{"compound": "LiNi₃Ge", "space_group": "No. 160", "method": "PET-OMat", "rise of pressure for each kelvin at fixed volume and 300 K by a learned potential [MPa/K]": 6.50}
{"compound": "KMnS₂", "space_group": "No. 119", "method": "DFT (r2SCAN)", "density [g/cm³]": 2.83, "cohesive energy [eV/atom]": 3.56, "states at Fermi level [per eV per atom]": 0.409}
{"compound": "NaBa₃SbO₆", "space_group": "No. 167", "system": "element: Sb", "method": "r2SCAN, harmonic", "root-mean-square displacement of Sb along one axis at 298 K by r2SCAN [Å]": 0.062}
{"compound": "HgZnS₂", "space_group": "No. 156", "method": "DFT-PBEsol", "energy of formation [eV/atom]": -0.46}